First-principles data

Calculations on InS (No. 58) (+1.12% shear deformation between [010] and [100]) with DFT-LDA (remark: doubtful: it relaxed to a cell whose proportions differ from the given one's by over 8%) yield an energy relative to the unstrained cell of 0.314 meV/atom and a shear stress of 0.409 GPa.